Simulation summary

Formula	Symmetry	Theory	Energy of formation [eV per atom]
Ba2YTaO6	C2/m	r²SCAN	-3.48
UOs2Si2	No. 139	r²SCAN	-0.68